First-principles data

Compound & Space group & Theory & Result \\
\hline
KLiFe2O4 & R3, No. 146 & DFT (r2SCAN) & conventional cell volume (hexagonal axes) 360.0 Å³; number of formula units Z 3 \\
B20 FeGe & P213 & HSEsol & unit cell volume 106.8 Å³; number of formula units Z 4; volume per atom 13.35 Å³ \\
Mg2SeS & Pmc2_1, No. 26 & DFT (r2SCAN) & volume of the unit cell (8 atoms) 194.6 Å³ \\
NdRuAsO & P4/nmm & PET-OMat-S (machine-learned potential) & conventional cell volume (8 atoms) 141.8 Å³ \\